Task: estimate the r2SCAN result for Pd6Ag2S (Fm-3m, No. 225).
Answer: shear modulus 23.1 GPa, Young's modulus 65.7 GPa, Poisson ratio 0.42, density 10.2 g/cm³, hydrostatic bulk modulus 145 GPa and universal anisotropy index 0.47

Q: What does r2SCAN give for ZrTa2C3(011) (Immm, No. 71) (terminated by a half layer of Zr over C)?
A: The outer atoms move out from slab middle (Zr) is -0.10 Å.

Q: What does r2SCAN give for Sm6MgGe2S14 (P3, No. 143)?
A: The density is 4.98 g/cm³ and the energy above competing phases is -23 meV/atom.
In the lab, Sm6MgGe2S14 (hexagonal, P63) shows a density of 5.087 g/cm³ (calculated from lattice parameters).

Task: estimate the r2SCAN result for Co3MnN4 (I-42m, No. 121).
Answer: bulk modulus 157 GPa

Q: What does HSE06 give for CsAgBaCl4 (P21/m, No. 11)?
A: The calculated band gap is 4.71 eV.

Q: What does r2SCAN+SOC give for FeCo (Amm2, No. 38)?
A: The magnetic anisotropy constant is 0.056 MJ/m³, the magnetic anisotropy energy is 0.0040 meV per magnetic atom, the magnetic anisotropy field is 0.059 T, the magnetic hardness parameter is 0.11, the bound on the energy product is 110 kJ/m³ and the spin magnetisation is 2.40 T.
Experimentally, Fe0.5Co0.5 (alloy) has a magnetic anisotropy constant of -0.0068 MJ/m³ (293 K, K1). Experimentally, FeCo (bcc, Im-3m) has a saturation magnetisation of 2.45 T (300 K).

Task: estimate the MACE-MPA-0 (machine-learned potential) result for PbAl2O4 (P6322, No. 182).
Answer: lowest optical phonon at the zone centre (negative if imaginary) -129.4 cm⁻¹

Q: What does HSE06 give for RbYS2 (P63/mmc)?
A: The lattice constant a is 4.060 Å, the lattice constant c is 15.31 Å, the density is 3.624 g/cm³, the mean distance to the nearest neighbour is 2.906 Å, the shortest distance from S to its first shell of neighbours is 2.766 Å and the longest distance from S to its first shell of neighbours is 2.766 Å.

Task: estimate the r2SCAN result for SrCa6Sn3N2 (Cmmm, No. 65).
Answer: elastic constant (C44) 38.7 GPa, elastic constant (C55) 47.4 GPa and elastic constant (C66) 43.3 GPa

Q: What does HSE06 give for TaPd2 (Immm, No. 71) (ε_[001] = -1.5%, uniaxial)?
A: The lowest optical phonon at the zone centre (negative if imaginary) is 121.3 cm⁻¹.

Task: estimate the r2SCAN result for GeRuO3 (Cmc21).
Answer: energy of formation -1.40 eV/atom

Q: What does r2SCAN give for TiNi (Pnma, No. 62)?
A: The density is 6.62 g/cm³, the energy above competing phases is -31 meV/atom, the cohesive energy is 5.07 eV/atom and the states at Fermi level is 0.55 per eV per atom.
As measured, TiNi (austenite, Pm-3m) has a density of 6.45 g/cm³.

Task: estimate the r2SCAN+U result for RbZnMoF6 (Imma).
Answer: Curie temperature 0.22 K, mean field temperature 0.29 K, Curie Weiss temperature 0.29 K, magnon bandwidth 0.096 meV, spin wave stiffness 0.36 meV Å² and exchange stiffness 0.00 pJ/m

Q: What does r2SCAN give for ZrNiIn5 (P4/mmm, No. 123)?
A: The bulk modulus is 86 GPa.

Q: What does r2SCAN give for LaAu2Zn2(100) (I4/mmm, No. 139) (8.2 Å thick film)?
A: The work function is 3.64 eV.

Task: estimate the PBEsol result for a neutral Zn-on-La antisite (next to 4 Si and 3 Zn) in La2ZnSi (P21/m, No. 11) (32-atom supercell, elemental reference states).
Answer: defect formation energy 1.92 eV

Task: estimate the revTPSS result for CsMnBr3 (P63/mmc, No. 194).
Answer: bulk modulus 11 GPa

Task: estimate the r2SCAN+rVV10 with HSE06 band edges result for a N atom occupying a Se lattice site in ordered BaSe0.8S0.2 (Immm, No. 71) (4j site at (0.5, 0, 0.1)).
Answer: transition level above valence band (+1/0) 0.71 eV, transition level below conduction band (+1/0) 2.13 eV, transition level above valence band (0/-1) 1.73 eV and transition level below conduction band (0/-1) 1.11 eV

Q: What does evGW@r2SCAN give for MnS6F2 (C2/m, No. 12) (FM ordering)?
A: The calculated band gap is 3.58 eV.

Task: estimate the r2SCAN+rVV10 with HSE06 band edges result for P-4m2 CdZnTe2(001) [zincblende (100)] on P-3m1 Mg3Nb6O11(01-12).
Answer: valence offset (film less substrate) -0.39 eV and conduction offset (film less substrate) -0.04 eV

Q: What does r2SCAN+rVV10 give for La4Bi2Sb (I-42d, No. 122)?
A: The site moments (La) is 0.22 μB.

Q: What does r2SCAN give for the (10-11) surface of Sr2RuIrO6 (R-3) (ending in half a plane of Ru over O)?
A: The surface energy is 1.52 J/m2.

Q: What does r2SCAN give for ScTaRu2 (P4/mmm, No. 123)?
A: The states at Fermi level with spin-orbit coupling is 0.17 per eV per atom and the cohesive energy with spin-orbit coupling is 6.61 eV/atom.

Q: What does MACE-MPA-0 (machine-learned potential) give for PbCd2SeTe2 (Cm, No. 8)?
A: The energy of formation is -0.43 eV/atom.